crystal; space group; theory; result
RaPbSe2; #166; optB88-vdW; electron band mass 0.22 m0
Sr2PaS4; #55; r2SCAN+rVV10; "electron density-of-states effective mass 8.2 m0; Nc at room temperature 5.9e+20 cm^-3; separation between the lowest conduction band and the next one of the same spin 0.00 eV; hole DOS effective mass 21 m0; effective valence band density of states (300 K) 2.5e+21 cm^-3; splitting between the top valence band and the next same-spin band 0.00 eV"
SrAlH5; #57; r2SCAN meta-GGA; electron band mass 0.63 m0
Sr4Cd3Ga; #25; HISS; calculated band gap 0.0 eV